Computed values

a constant relaxation time in r2SCAN with spin-orbit coupling run on NaGeAs [No. 160], temperature: 900, doping: 20 finished: CRTA Seebeck coefficient α at an n-type carrier density of 10²⁰ cm⁻³ and 900 K = -247 μV/K, constant-relaxation-time thermoelectric power for 10²⁰ holes/cm³ at 900 K = 249 μV/K